Calculated properties

compound & space group & functional & result \\
\hline
MgZr$_{7}$ & Fm-3m, #225 & r²SCAN & convex hull distance ΔE$_{hull}$ 101 meV per atom; cohesive energy of the solid 5.10 eV/atom; electronic DOS g(E$_{F}$) 1.58 per eV per atom; Sommerfeld parameter γ from the bare DOS at E$_{F}$ 29.84 mJ/(mol K²); crystal density 5.97 g/cm^3 \\
TaNb$_{14}$Ru & P4/mmm, #123 & r²SCAN & convex hull distance ΔE$_{hull}$ 7 meV per atom; cohesive energy of the solid 6.59 eV/atom; electronic DOS g(E$_{F}$) 1.18 per eV per atom; Sommerfeld parameter γ from the bare DOS at E$_{F}$ 44.6 mJ/(mol K²); crystal density 9.30 g/cm^3; heat of formation with spin-orbit effects included -0.072 eV/atom \\